Within r²SCAN, Zr2ZnAs (P2_1/m) is found to have a mean interband ε2 from 800 to 2500 nm of 23.